DFT results

At the r²SCAN with HSE06's shift level, a-Al$_{0.86}$Nb$_{0.09}$W$_{0.05}$O$_{1.67}$ (remark: a learned potential made the glass) shows a calculated Tauc-plot optical bandgap of 4.409 eV and an optical constant n at 633 nm of 1.782. According to r²SCAN+rVV10, Ba2SrI6 (space group P-62m) (at 300 K) has a κ$_{lat}$ (a axis) of 0.51 W/m-K, a lattice thermal conductivity κ$_{l}$ in the b direction of 0.51 W/m-K and a lattice thermal conductivity along the c axis of 0.62 W/m-K. At the HSE06+SOC level, CaAgSb (space group Pnma) shows a relaxation-time-normalized electrical conductivity of the undoped crystal parallel to the c axis at 600 K of 0.17 ×10¹⁸ per Ω m s and a relaxation-time-normalized electrical conductivity of the undoped crystal parallel to the c axis at 900 K of 0.89 ×10¹⁸ per Ω m s. According to a photovoltaic cell's simulation (drift-diffusion, with HSE06's gap and AMSET on r²SCAN's bands), half-Heusler TiRhSb has a PCE under a 405 nm laser of 26.9 %, a fill factor (FF) under a 405 nm laser of 83 %, an I$_{sc}$ per watt of incident laser power at 405 nm of 327 mA/W and an open-circuit voltage (V$_{OC}$) at a laser wavelength of 405 nm of 0.99 V.